Simulation summary

CsTaS3 (P63mc)
functional: r2SCAN+rVV10
volume: 27.5 Å³/atom

BaCrS2 (P4/nmm)
functional: r²SCAN
absorption of a small sphere in water (400 to 700 nm): 5.7 μm²/μm³
absorption of a small sphere in water (700 to 1350 nm): 8.4 μm²/μm³

HfZr2S6 (P-31m), sheet, 2 layers
functional: r2SCAN+D3(BJ)
cleavage energy: 0.35 J/m2

LiBeAs (P4/nmm), at 300 K
functional: r²SCAN
lattice thermal conductivity: 8.2 W/(m K)
isotopically pure lattice thermal conductivity: 8.2 W/(m K)
lattice thermal conductivity in 100 nm grains: 5.8 W/(m K)
lattice thermal diffusivity: 3.3 mm²/s
isochoric heat capacity: 2.44 MJ/(m³ K)
heat capacity weighted anharmonic linewidth percent of frequency: 2.8

Y2Cu2Si (C2/c)
functional: r²SCAN
formation energy: -0.45 eV/atom

Ir2VIn (P4/mmm)
functional: r²SCAN
field gradient Vzz (V): -1.43 ×10²¹ V/m²
field gradient's asymmetry (V): 0.67
quadrupole coupling size (V): 1.80 MHz
highest NQR line (V): 0.367 MHz
field gradient Vzz (In): -5.49 ×10²¹ V/m²
field gradient's asymmetry (In): 0.11

PTO (PbTiO3) (Imma)
functional: r²SCAN
field gradient Vzz (Pb): -1.48 ×10²¹ V/m²
field gradient's asymmetry (Pb): 0.23
field gradient Vzz (Ti): 0.096 ×10²¹ V/m²
field gradient's asymmetry (Ti): 0.50
quadrupole coupling size (Ti): 0.575 MHz
highest NQR line (Ti): 0.120 MHz

AgCrZrSe4 (Imma)
functional: r²SCAN
band centre from the valence band top (filled shells, Se 4p): -2.97 eV

RbCdBiBr3Cl3 (P1)
functional: rev-vdW-DF2
calculated smallest direct gap: 3.686 eV

cubic ScAl3 (100) on cubic BP (100)
functional: r2SCAN+rVV10
shortest distance across: 2.02 Å
interface dipole: -1.00 eV

copper niobate (CuNb2O6) (C2/m)
functional: r²SCAN
electron mass (along a): 2.1 m_e
electron mass (along b): 3.9 m_e

Ba2PtAg (Amm2)
functional: r²SCAN
unscreened plasma energy of free electrons: 3.69 eV
least unscreened plasma energy over polarisations: 3.23 eV
lowest plasmon: 5.90 eV
plasmonic quality −ε1/ε2 at 633 nm: 0.02
sunlight absorbed by an opaque piece: 55 %
daylight through a 10 nm film: 42 %

Ca2NbNi3As4 (P-4m2)
functional: r²SCAN
electrons per atom (filled shells, Nb 4d): 4.6
band centre from the Fermi level (filled shells, Nb 4d): -2.53 eV
electrons per atom (filled shells, Ni 3d): 8.9
band centre from the Fermi level (filled shells, Ni 3d): -2.09 eV
electrons per atom (filled shells, As 4s): 1.7
band centre from the Fermi level (filled shells, As 4s): -11.86 eV

WMoS4 (P-6m2)
functional: r2SCAN+rVV10
nearest neighbours (Mo–S): 2.40 Å
nearest neighbours (W–S): 2.41 Å

K2NaGaI4 (P2/m)
functional: r²SCAN
lattice constant a: 8.356 Å
lattice constant b: 4.809 Å
lattice constant c: 8.382 Å
β of the conventional cell: 109.3 °

V4W5Mo2 (C2/m)
functional: r²SCAN
unscreened plasma energy of free electrons: 5.80 eV
least unscreened plasma energy over polarisations: 5.01 eV
lowest plasmon: 10.84 eV
plasmonic quality −ε1/ε2 at 633 nm: 0.05
sunlight absorbed by an opaque piece: 35 %
daylight through a 10 nm film: 18 %

NaLiZrSe3 (C2/m), under biaxial strain of +1.6% in the (001) plane
functional: r²SCAN
volume: 23.0 Å³/atom

Sr3Zr2O7 (Ccce)
functional: r²SCAN
volume: 14.8 Å³/atom

Ca2Rh3PtSi4 (P-4m2)
functional: r²SCAN
electrons per atom (filled shells, Rh 4d): 8.5
band centre from the Fermi level (filled shells, Rh 4d): -3.25 eV
electrons per atom (filled shells, Pt 5d): 9.0
band centre from the Fermi level (filled shells, Pt 5d): -4.64 eV
electrons per atom (filled shells, Si 3p): 2.9
band centre from the Fermi level (filled shells, Si 3p): -3.88 eV

Re3Ir (Pm-3m), under biaxial strain of -2% in the (001) plane
functional: GGA-PBEsol
density of states within about 0.2 eV of the Fermi level: 0.721 states/eV per atom
mean Fermi velocity: 5.600 10⁵ m/s
energy relative to the unstrained cell: 23.44 meV/atom
mean in-plane stress, positive in tension: -13.29 GPa

SrY2S4 (Cmcm), Zr_{Y} defect
functional: DD-RSH-CAM
remark: further charges may be stable
transition level above valence band (+1/0): 2.37 eV
transition level below conduction band (+1/0): 0.37 eV

LaAgF4 (P4/mmm)
functional: r²SCAN
shear modulus: 23.9 GPa
Young's modulus: 64.7 GPa
Poisson ratio: 0.35
density: 5.61 g/cm³
hydrostatic bulk modulus: 71.9 GPa
universal anisotropy index: 1.0

NbV4Ni4P4 (I4/m)
functional: r²SCAN
log moment slope with log volume: 19.6
hydrostatic bulk modulus: 210 GPa

K4Pu3SbS8 (R-3m)
functional: r2SCAN+rVV10
net magnetic moment: 0.94 μB/atom

UTa2OS6Cl6 (P-1)
functional: r2SCAN+rVV10
energy above hull: 1 meV/atom
cohesive energy: 4.75 eV/atom
density: 4.20 g/cm³
formation energy with spin-orbit coupling: -1.501 eV/atom

cubic Ge (111)/rhombohedral UO2F2 (0001) heterojunction
functional: r2SCAN+rVV10 with HSE06 band edges
valence offset (film less substrate): 3.04 eV
conduction offset (film less substrate): -0.59 eV

C8H10N6O5 (P21)
functional: r2SCAN+rVV10 shifted to the HSE06 gap
refractive index at long wavelengths: 1.78
electronic permittivity: 3.18
refractive index at 589 nm: 1.86
birefringence at long wavelengths: 0.125
birefringence at 589 nm: 0.166
Abbe number: 11

BaRhAl4 (Pmma)
functional: r²SCAN
bulk modulus: 58 GPa

V6Cr2Ga (C2/m)
functional: r²SCAN
remark: metallic, and in good metals electrons carry most of the heat
bulk over shear modulus: 1.89
longitudinal sound speed: 5.58 km/s
transverse sound speed: 3.11 km/s
mean sound speed: 3.47 km/s
Debye temperature: 435 K
minimum lattice thermal conductivity: 1.2 W/(m K)

Sr3Hf2VO9 (C2/m)
functional: r2SCAN+U
hole mass (at 17° from [10−1]): 3.3 m_e
hole mass (along b): 3.8 m_e

NaZnSiO3(OH) (P212121)
functional: r2SCAN shifted to the HSE06 gap
refractive index at 589 nm (along a): 1.59
refractive index at 589 nm (along b): 1.61
refractive index at 589 nm (along c): 1.60

YCoPd2Ga4 (R-3m)
functional: r²SCAN
log moment slope with log volume: 0.78
hydrostatic bulk modulus: 109 GPa